Hf₂Ru₃Sb₂ (#160)
functional: r2SCAN
mean on site force constant (Hf): 204 N/m
mean on site force constant (Ru): 209 N/m
mean on site force constant (Sb): 192 N/m

LiCdBO₃ (#2)
functional: r2SCAN
energy above hull: 0.0 meV/atom
cohesive energy: 5.04 eV/atom
density: 4.50 g/cm³
lab value: density 4.5 g/cm³ (α, triclinic)

aluminum antimonide (110) (F-43m) on a silver gallium telluride (110) (I-42d) substrate, lattice match 3
functional: r²SCAN+rVV10
remark: this method missed its lab check
valence offset (film less substrate): 0.08 eV
conduction offset (film less substrate): 0.72 eV

MgHf₂O₅ (#63)
functional: r2SCAN
median energy of the optical transitions: 10.01 eV

amorphous TeO2, W on Te's site
functional: HSE06
remark: this method failed its lab check; a learned potential made the glass; the carrier often lies away from the defect
standard deviation over sites of the transition level above valence band (+1/0): 0.43 eV
standard deviation over sites of the transition level above valence band (0/-1): 0.47 eV
standard deviation over sites of the transition level above valence band (+2/0): 0.22 eV
standard deviation over sites of the transition level above valence band (+1/-1): 0.12 eV
standard deviation over sites of the transition level above valence band (+2/-1): 0.10 eV

Zn₂Cr₂O₇ (#8)
functional: r²SCAN+U
mean electron effective mass: 5.10 electron masses

ordered SnTe₀.₂₅S₀.₇₅ (#6), conduction-band electrons
functional: HSE06 with spin–orbit coupling
Seebeck coefficient at 900 K (doping 1e+18 per cm³): -130 μV/K
Seebeck coefficient at 900 K (doping 1e+19 per cm³): -426 μV/K
Seebeck coefficient at 900 K (doping 1e+20 per cm³): -266 μV/K
Seebeck coefficient at 900 K (doping 1e+21 per cm³): -122 μV/K

maldonite (Au₂Bi)
functional: r2SCAN
mean Bader basin volume (Au): 20.1 Å³
mean Bader basin volume (Bi): 24.3 Å³

chalcopyrite ZnSnP₂, antimony replacing tin (SbSn), at the allowed chemical potentials that minimize its formation energy
functional: r²SCAN with HSE06 band edges
formation energy with Fermi level in mid gap: 1.10 eV

KNaGe₂Cl₆ (#15)
functional: r²SCAN+rVV10 shifted to the HSE06 gap
refractive index at long wavelengths: 1.77
electronic permittivity: 3.13
refractive index at 589 nm: 1.81
birefringence at long wavelengths: 0.028
birefringence at 589 nm: 0.033
Abbe number: 25

RbNaSeO₃ (#164)
functional: r2SCAN
formation energy: -1.6 eV per atom

ordered CdTe₀.₅Se₀.₅ (#122), selenium antisite on the cadmium site (SeCd), at the allowed chemical potentials that minimize its formation energy
functional: r²SCAN+rVV10 with HSE06 band edges
remark: further charges may be stable
formation energy with Fermi level in mid gap: 1.94 eV

SnV₃Cl₈ (#166)
functional: r²SCAN+U+rVV10
distance to the next valence band of its spin: 0.43 eV

SrPbGeS₄ (#11)
functional: r²SCAN with spin–orbit coupling
valence spin splitting: 0.00 meV
valence spin splitting coefficient α: 0.00 eV Å
conduction spin splitting: 0.00 meV
conduction spin splitting coefficient α: 0.00 eV Å

Ti₃GeO₈ (#21)
functional: r2SCAN
thermal pressure at 300 K (a): 2.8 MPa/K
thermal pressure at 300 K (b): 2.7 MPa/K
thermal pressure at 300 K (c): 2.9 MPa/K

TmIn₃(100) (Pm-3m) on top of indium oxide (100) (Ia-3)
functional: r²SCAN+rVV10
shortest distance across: 2.03 Å
interface dipole: -1.45 eV

TiTaTc₂ (#225)
functional: r2SCAN
bulk modulus: 244 GPa

K2NpPuS4 (P2/m), 237Np Mössbauer spectrum
functional: r²SCAN+rVV10
isomer shift against NpAl2 (Np): 21 mm/s

W₂CoIr₃ (#166), using the Nb₂CoIr₃ cell parameters
functional: SevenNet-0 (machine-learned potential)
lowest optical phonon at the zone centre (negative if imaginary): -78.83 cm⁻¹

V₂Rh₉Pt (#123)
functional: r2SCAN
formation energy: -0.3 eV per atom

Ba₃ScHf₂O₉ (#164), neutral missing oxygen atom (VO) (next to 1 Hf and 1 Sc), 30-atom supercell, referenced to the pure elements
functional: MACE-MPA-0 (machine-learned potential)
formation energy: 1.2 eV

Co₂PaOsO₈ (#65)
functional: r²SCAN+U
energy above hull: 60 meV/atom
density: 7.87 g/cm³
formation energy with spin-orbit coupling: -1.999 eV/atom

GaAsP (P fraction 0.25)/aluminum arsenide heterojunction grown on GaAs(110)
functional: HSE06 with spin–orbit coupling
electron barrier from the first layer into the second: 0.008 eV
hole barrier from the first layer into the second: 0.493 eV
computed first layer's gap: 1.468 eV
computed second layer's gap: 1.969 eV

Y4MgGa3 (P4/mmm)
functional: r2SCAN
volume: 24 Å³ per atom